First-principles data

GaAuCd7Mg23O32(010) surface in Cm, #8 by r2SCAN → surface energy 1.38 J/m^2
VCr in Cmmm, (010) surface, 6.2 Å film by LDA (remark: doubtful: it includes the strain energy of another functional's geometry) → surface energy 3.48 J/m^2